DFT results

Ti4SiC3 [P63/mmc] by anisotropic Eliashberg theory in r2SCAN -> Tc within anisotropic Migdal-Eliashberg theory at the r2SCAN level 2.5 K
PbZr2O2 [I4/mmm] by anisotropic Eliashberg theory in r2SCAN -> Tc within anisotropic Migdal-Eliashberg theory at the r2SCAN level 3.3 K